Computed values

tetragonal CuGa₃P₂Se₂ (space group P4̄m2) / DFT (r2SCAN) / square root of the per-axis mean-square displacement (MSD) of Cu at 298 K 0.124 Å / square root of the per-axis mean-square displacement (MSD) of Ga at 298 K 0.088 Å / square root of the per-axis mean-square displacement (MSD) of P at 298 K 0.081 Å / square root of the per-axis mean-square displacement (MSD) of Se at 298 K 0.090 Å